{"formula": "CaNi2Ge2", "sg": "No. 139", "xc": "r2SCAN+rVV10", "total magnetic moment per formula unit [Bohr magnetons]": 0.00}
{"formula": "Re3N", "sg": "P-6m2", "xc": "r2SCAN meta-GGA", "magnetic moment [μB/formula unit]": 0.00}
{"formula": "RbAl6O2N5", "sg": "No. 115", "xc": "r2SCAN+rVV10", "total magnetic moment per formula unit [Bohr magnetons]": 0.00}
{"formula": "α-MnMoO4-type CrVO4", "xc": "r2SCAN+U", "total magnetic moment [μB per formula unit]": 0.00}
{"formula": "ReNi4Ir3", "sg": "No. 115", "xc": "DFT (PBE)", "total magnetic moment [μB per formula unit]": 0.00}
{"formula": "Heusler TmAg2In", "xc": "r2SCAN meta-GGA", "remark": "other calculations of this phase find no net moment", "magnetic moment [μB per formula unit]": 1.61}
{"formula": "Rb2Cr2Al2O7", "sg": "No. 164", "xc": "r2SCAN meta-GGA", "total spin moment [μB per formula unit]": 0.00}
{"formula": "Sr9Ge5", "sg": "P63/m", "xc": "r2SCAN meta-GGA", "total spin moment [μB per formula unit]": 0.00}
{"formula": "YTaRu4Sn2", "sg": "No. 123", "xc": "r2SCAN meta-GGA", "total spin moment [μB/formula unit]": 0.00}
{"formula": "KY2MnO5", "sg": "No. 71", "xc": "r2SCAN+U", "magnetic moment [μB per formula unit]": 0.00}
{"formula": "NaMnF3", "sg": "No. 62", "xc": "r2SCAN meta-GGA", "total magnetic moment per formula unit [Bohr magnetons]": 0.00}
{"formula": "NASICON-type AgTi2(PO4)3", "xc": "HSE06 hybrid DFT", "magnetic moment [μB per formula unit]": 0.00}
{"formula": "MnCo2Ir", "sg": "P4/mmm", "xc": "r2SCAN meta-GGA", "total spin moment per formula unit [μB]": 5.97}
{"formula": "FePt6Zn", "sg": "No. 123", "xc": "vdW-DF-C09", "total spin moment per formula unit [μB]": 4.03}
{"formula": "SO2Cl2", "sg": "No. 43", "xc": "rev-vdW-DF2", "net moment per formula unit [μB]": 0.00}
{"formula": "ScVC2", "sg": "No. 62", "xc": "r2SCAN meta-GGA", "net magnetic moment [μB per formula unit]": 0.00}
{"formula": "CaCoSn", "sg": "No. 129", "xc": "PBEsol+SOC", "remark": "other calculations of this phase find no net moment", "total spin moment per formula unit [μB]": 0.72}
{"formula": "UCo6Ge6", "sg": "No. 191", "xc": "PBEsol+SOC", "remark": "doubtful", "magnetic moment [μB/formula unit]": 0.00}
{"formula": "Ni3In", "sg": "No. 59", "xc": "r2SCAN meta-GGA", "total magnetic moment [μB/formula unit]": 0.00}
{"formula": "Co5PtNi2", "sg": "Cm", "xc": "DFT (PBEsol)", "remark": "another spin order may be lower", "magnetic moment [μB/formula unit]": 9.94}
{"formula": "Mg2CrO4", "sg": "No. 139", "xc": "revPBE+U", "remark": "another spin order may be lower", "total spin moment [μB/formula unit]": 2.00}
{"formula": "Nb2S5", "sg": "No. 11", "xc": "r2SCAN+rVV10", "total magnetic moment [μB per formula unit]": 0.01}
{"formula": "tetragonal Sr2NiMoO6", "xc": "PBE0", "net moment per formula unit [μB]": 0.00}
{"formula": "Ca5ZnO6", "sg": "No. 12", "xc": "r2SCAN meta-GGA", "total magnetic moment [μB per formula unit]": 0.00}
{"formula": "Tl2AlTeI3", "sg": "P21/c", "xc": "r2SCAN+rVV10", "total spin moment per formula unit [μB]": 0.00}
{"formula": "Ba3Ta4TcO15", "sg": "No. 127", "xc": "r2SCAN meta-GGA", "magnetic moment [μB per formula unit]": 0.00}
{"formula": "C16H20Cu2MgN2O22", "sg": "No. 2", "xc": "r2SCAN+rVV10", "total spin moment [μB/formula unit]": 0.00}
{"formula": "HfTaN", "sg": "No. 156", "xc": "DFT (PBEsol)", "magnetic moment per formula unit [μB]": 0.00}
{"formula": "Ba3Cr2O7", "sg": "No. 64", "xc": "r2SCAN meta-GGA", "net moment [μB/formula unit]": 0.02}
{"formula": "Fe3B2", "sg": "No. 65", "xc": "r2SCAN meta-GGA", "net moment [μB/formula unit]": 7.19}
{"formula": "CaAg4Al8Si", "sg": "No. 99", "xc": "r2SCAN meta-GGA", "magnetic moment [μB per formula unit]": 0.00}
{"formula": "Ra2Ba3Ge3", "sg": "I4cm", "xc": "r2SCAN meta-GGA", "magnetic moment per formula unit [μB]": 0.00}